First-principles data

La1 O3 Sc1 (No. 155) was studied in PBEsol, where its unit cell volume (hexagonal axes, 30 atoms) equals 423.2 Å³.

full-Heusler Co<sub>2</sub>FeAl was studied in r2SCAN, where its unit cell volume (16 atoms) equals 181.2 Å³.

Co3 Fe2 Ni3 (No. 47) was studied in r2SCAN, where its unit cell volume (8 atoms) equals 87.24 Å³ and its volume per atom equals 10.91 Å³.

Au1 Cu1 O4 Sr2 (No. 12) was studied in HSE06, where its unit cell volume (Z = 2) equals 242.7 Å³.

Within r2SCAN, F2 O2 Sr2 (No. 12) is found to have a unit cell volume of 197.6 Å³, a number of formula units Z of 2 and a volume per atom of 16.47 Å³.

Within PBEsol, Al1 N2 Sc1 (No. 123) is found to have a unit cell volume of 39.68 Å³, a number of formula units Z of 1 and a volume per atom of 9.921 Å³.

Hf2 N6 Nb3 V1 (No. 156) was studied in LDA, where its unit cell volume (12 atoms) equals 123.2 Å³ and its volume per atom equals 10.27 Å³.

wurtzite CdSe (No. 186) was studied in PBEsol, where its unit cell volume (4 atoms) equals 113.0 Å³.

CsRb2BiF6 (R3) was studied in PBEsol+D3, where its unit cell volume (hexagonal axes, 30 atoms) equals 643.7 Å³ and its volume per atom equals 21.46 Å³.

Within PBEsol, Cd3 Hg2 (No. 12) is found to have a unit cell volume of 218.9 Å³, a number of formula units Z of 2 and a volume per atom of 21.89 Å³.

Al1 Ni2 W1 (No. 225) was studied in PBE, where its unit cell volume equals 205.8 Å³, its number of atoms in the cell equals 16 and its volume per atom equals 12.86 Å³.

K4ZnAs2 (R-3m) was studied in r2SCAN, where its unit cell volume (hexagonal axes, Z = 3) equals 765.0 Å³.